We ran GGA-PBEsol on Pd2AuIn3 (P-3m1, No. 164) and found that its lowest zone-centre optic mode frequency (negative when imaginary) is 50.21 1/cm.
When Sn2Te5 (C2/m, No. 12) is calculated with r2SCAN+rVV10, the stiffness coefficient c46 is -6.9 GPa.
We ran r2SCAN+U on Ba2Mn2TiSi2O9(PO4) (P-1, No. 2) and found that its stiffness coefficient c11 is 212 GPa, its stiffness coefficient c12 is 74.3 GPa, its stiffness coefficient c13 is 58.5 GPa, its stiffness coefficient c22 is 215 GPa, its stiffness coefficient c23 is 39.0 GPa and its stiffness coefficient c33 is 79.5 GPa.
We ran HSE on manganese(II) telluride (P6_3/mmc, No. 194) (+1% (0001) biaxial strain) and found that its total magnetic moment per atom is 0.00 μ_B/atom.